First-principles data

- Cu7Fe10MnO24 (space group C2/m): r2SCAN crystal density 5.48 g/cm³, energy relative to the most stable decomposition products 35 meV atom⁻¹, atomisation energy per atom 4.83 eV/atom
- Hg19Rb5 (space group I4/m): r2SCAN average net Bader charge per Rb atom 0.78 e, average net Bader charge per Hg atom -0.20 e
- Sn15Te16Ti (13-41) (space group Im-3m): r2SCAN+rVV10 surface energy σ 0.39 J m-2
- BaCaFeO6Sr (space group F-43m): vdW-DF-cx magnetic moment per atom 0.40 μ_B/atom
- CdI4Li2 (space group P-42m), +1.2% (001) biaxial strain: PBEsol wavenumber of the lowest-lying optical phonon at the Brillouin zone centre (negative if imaginary) 37.52 cm-1, average ε_∞ 3.857, polarization-averaged long-wavelength refractive index 1.964, refractive index difference n_e − n_o -0.006
- PbSe3 (space group P21/m): r2SCAN + spin-orbit coupling (remark: The undoped crystal's own electrons and holes change the coefficient by 10 μV/K or more up to 10¹⁸ per cm³ at 300 K, up to 10¹⁹ at 600 K and up to 10²⁰ at 900 K, and the second set's often at heavier doping and lower temperature too. Those values hang on the gap, and on giving electrons and holes the same relaxation time. r2SCAN usually makes a gap too narrow. HSE06 gives these bands a gap of 0.39 eV) undoped electrical conductivity over relaxation time along the third principal axis at 300 K 0.020 ×10¹⁸ per Ω m s, undoped electrical conductivity over relaxation time along the third principal axis at 600 K 0.60 ×10¹⁸ per Ω m s, undoped electrical conductivity over relaxation time along the third principal axis at 900 K 2.1 ×10¹⁸ per Ω m s
- C20H36Sn2 (space group P-1): r2SCAN+rVV10 centre of gravity of the occupied H 1s states with respect to the top of the valence band -5.94 eV
- Ag5Cr2F12 (space group C2/m): r2SCAN+U average net Bader charge per Ag atom 0.90 e, average net Bader charge per Cr atom 2.04 e, average net Bader charge per F atom -0.71 e
- AgGa2LiS4 (space group I-42m), +2.4% (001) biaxial strain: LDA atomic volume 20.1 Å³ per atom
- cubic perovskite AgF3Mg: r2SCAN principal EFG component V_zz at the Ag site 0.00 ×10²¹ V/m², principal EFG component V_zz at the Mg site 0.00 ×10²¹ V/m², principal EFG component V_zz at the F site 2.17 ×10²¹ V/m², electric field gradient asymmetry η at the fluorine nucleus 0.00
- FISeTl4 (space group P2_1/m): r2SCAN+rVV10 average Bader volume of Tl 30.0 Å3, average Bader volume of Se 33.0 Å3, average Bader volume of I 45.3 Å3, average Bader volume of F 14.3 Å3
- TiPtSi (space group Pnma), neutral Li interstitial, 24-atom cell: r2SCAN (remark: doubtful: the moment doesn't fit the electron count, so bands are partly filled on this k-mesh) calculated HOMO-LUMO energy gap ΔE_HL 0.000 eV